First-principles data

Crystal, Space group, System, measured, Method, Remark, Result
Ag3Al, R-3m, "(11-20) facet, 4.3 Å film", -, SG4, -, DOS within ~0.2 eV of EF 0.457 states/eV per atom
Sr2Ag, I4/mmm, on the lattice of Ba2Ag, -, HSE06 hybrid DFT, doubtful, DOS within ~0.2 eV of EF 0.847 states/eV per atom
Ca2Ir4Ge3Sb, P-4m2, -, -, r2SCAN meta-GGA, -, compression modulus 143 GPa
Pd12Cu3Al, P4/mmm, -, -, r2SCAN meta-GGA, -, "ħω_p 5.36 eV; vF,rms 3.82 ×10⁵ m/s; interconnect figure of merit ρλ 7.97 ×10⁻¹⁶ Ω m²; smallest intraband plasma frequency 5.28 eV; largest principal value of ωp 5.40 eV; ρλ product along the best axis 7.85 ×10⁻¹⁶ Ω m²"
BaAu2SnTe4, I222, -, -, r2SCAN meta-GGA, -, ion-clamped dielectric constant (r²SCAN) 8.83
In2Se3, P-3m1, -, -, r2SCAN + spin-orbit coupling, "The undoped crystal's own electrons and holes change the coefficient by 10 μV/K or more up to 10¹⁸ per cm³ at 300 K, up to 10²⁰ at 600 K and up to 10²⁰ at 900 K, and the second set's often at heavier doping and lower temperature too. Those values, of which some even have their sign reversed, hang on the gap, and on giving electrons and holes the same relaxation time. r2SCAN usually makes a gap too narrow. HSE06 gives these bands a gap of 0.60 eV", undoped thermopower S at room temperature with relaxation time inversely proportional to the DOS -498 μV/K; undoped thermopower S at 600 K with relaxation time inversely proportional to the DOS -267 μV/K; undoped thermopower S at 900 K with relaxation time inversely proportional to the DOS -195 μV/K
Pd(001) on La2SiO5(−101) (X1 oxyorthosilicate structure), -, -, -, r2SCAN+rVV10 with HSE06 band edges, -, n-type Schottky barrier height 3.33 eV
Ba3Al2S6, C2/c, -, -, r2SCAN+rVV10, -, Al–S nearest-neighbor distance 2.21 Å; Ba–S nearest-neighbor distance 3.11 Å
Ba3Pd2Ag2Zn4, P-3m1, -, -, r2SCAN meta-GGA, -, reflectance at 450 nm 55 %; reflectance at 550 nm 57 %; reflectance at 633 nm 58 %; reflectance at 650 nm 59 %
MgCdRh8Zn4Si2, I4/mmm, +3% shear strain between [001] and [100], -, DFT (PBEsol), -, DOS within ~0.4 eV of EF 0.345 states/eV per atom; energy relative to the unstrained structure 4.050 meV per atom; shear stress 3.217 GPa
"SrSnO3/Ba0.5Pb0.5ZrO3 heterojunction, (001) orientation, at the in-plane lattice constant of SrSnO3", -, -, -, a dielectric-dependent hybrid + spin-orbit coupling, this method failed a lab check: barrier for electrons, conduction band offset ΔEc (positive if lower in the first layer) 0.905 eV
SiS2-type BeCl2, -, at 300 K, -, r2SCAN+rVV10, -, phonon frequency at which cumulative κ_lat reaches 50% of the total 106 1/cm; phonon frequency at which cumulative κ_lat reaches 90% of the total 237 1/cm
Na2Pd3O4, Immm, -1% uniaxial strain along [001], -, MACE-MPA-0 (machine-learned potential), -, mean atomic volume 12 Å3/atom
NaAlAsO4F, C2/c, "(0 1 0) facet, 8.5 Å film", -, N12-SX, -, calculated VBM–CBM gap 1.7 eV
Mg2Al3TiS8, R-3m, -, -, r2SCAN meta-GGA, -, Al quadrupolar coupling constant CQ (absolute value) 1.56 MHz; highest pure quadrupole resonance frequency of aluminum 0.424 MHz; electric field gradient Vzz at Ti 7.94 ×10²¹ V/m²; quadrupole asymmetry parameter for titanium 0.60; Ti quadrupolar coupling constant CQ (absolute value) 47.4 MHz; highest pure quadrupole resonance frequency of titanium 9.77 MHz
Ti2Fe4AlSb, P4/mmm, -, -, r2SCAN meta-GGA, -, shear modulus 144 GPa; Young's modulus (Y) 353 GPa
CuTa2S6, C2/m, -, -, HSE06 hybrid DFT, -, calculated direct band gap 0.33 eV
AgSbF7, Pnma, -, -, r2SCAN meta-GGA, -, mean atomic volume 16 Å3/atom
RbCrSnSe4, Pm, -, -, r2SCAN+rVV10, -, elastic tensor component C46 -2.1 GPa
Hf10Ga3Sb3, P-62m, -, -, r2SCAN meta-GGA, -, number of electrons in occupied 5s states per Sb atom 1.3; occupied Sb 5s band center relative to the Fermi level -10.88 eV; number of electrons in occupied 5p states per Sb atom 3.5; occupied Sb 5p band center relative to the Fermi level -4.24 eV
SrZn2F6, P-31m, -, -, DFT (PBEsol), doubtful, hole conductivity effective mass (directional harmonic mean) 4.893 mₑ
BiIr2O6, P-31m, -, -, r2SCAN shifted to the HSE06 gap, -, calculated excess of the optical onset over the energy gap 0.05 eV; photon energy at which the direct absorption coefficient reaches 10 μm⁻¹ 0.83 eV; direct-transition absorption coefficient α(589 nm) 29 per μm; limiting efficiency of a 0.5-micrometre-thick solar cell based on the direct absorption spectrum 23.8 %
YWN3, Ama2, -, -, r2SCAN shifted to the HSE06 gap, -, refractive index na at 589 nm 2.77; b-axis refractive index at 589 nm 2.68; refractive index along the c axis at 589 nm 2.76
Ge6SiC, P3m1, +0.75% biaxial strain in the (0001) plane, -, HISS, -, calculated VBM–CBM gap 0.0 eV
Cu2HgSnTe4, I-42m, -, -, r2SCAN+rVV10, -, orientation-averaged linear CTE (100 K) 6.4 ×10⁻⁶ K⁻¹; orientation-averaged linear CTE (200 K) 8.8 ×10⁻⁶ K⁻¹; orientation-averaged linear CTE (300 K) 9.4 ×10⁻⁶ K⁻¹; orientation-averaged linear CTE (400 K) 9.6 ×10⁻⁶ K⁻¹; orientation-averaged linear CTE (500 K) 9.8 ×10⁻⁶ K⁻¹; orientation-averaged linear CTE (700 K) 9.9 ×10⁻⁶ K⁻¹
CuTa2O6, P-1, "Ti_Ta, 1 in 8", undoped CuTa2O6 (phase not stated): band gap 2.4 eV (approximate), HISS, not the ground state; doubtful, calculated maximum bandgap in the neighbourhood of the Fermi energy 2.652 eV
InAl3N4, Cm, "In 3d core level, reference: indium, in space group 139", -, r2SCAN meta-GGA, -, core-electron binding energy (CEBE) measured from the VB top 442.81 eV; binding energy shift ΔEB -1.09 eV; initial-state contribution to the binding energy shift -2.40 eV; relaxation contribution to the binding energy shift 1.31 eV
SrEuNiO2Br2, I4mm, -, -, r2SCAN+U, -, Eu quadrupolar coupling constant CQ (absolute value) 168 MHz; highest pure quadrupole resonance frequency of europium 48.1 MHz; electric field gradient Vzz at Ni 13.2 ×10²¹ V/m²; quadrupole asymmetry parameter for nickel 0.15; Ni quadrupolar coupling constant CQ (absolute value) 51.8 MHz; highest pure quadrupole resonance frequency of nickel 26.0 MHz
Y5N, C2/m, -, -, HSE06 hybrid DFT, -, calculated VBM–CBM gap 0.0 eV
Hf4GaN2, P2_1/m, -, -, vdW-DF2, -, DOS within ~0.4 eV of EF 0.356 states/eV per atom
VH, Cccm, -, -, WC, -, DOS within ~0.2 eV of EF 0.350 states/eV per atom; average vF 4.104 10⁵ m/s
PbCd3Se2Te2, Cm, -, -, HSE06 hybrid DFT, -, mean atomic volume 34 Å3/atom